Calculated properties

compound & symmetry & functional & volume of the conventional unit cell (32 atoms) [Å³] \\
\hline
Ga₅Al₃N₈ & Cm & PBEsol & 352.9 \\